Q: What does r2SCAN give for PtY₆Se₄ [Cmcm]?
A: The Y 4d PDOS at EF (states/eV/Y atom) is 0.59, the Pt 5d PDOS at EF (states/eV/Pt atom) is 0.16 and the Se 4p PDOS at EF (states/eV/Se atom) is 0.061.

Q: What does r2SCAN give for YTaAl [P4/nmm]?
A: The electronic density of states N(EF) with SO coupling is 0.51 per eV per atom and the atomisation energy per atom including spin-orbit effects is 5.30 eV atom⁻¹.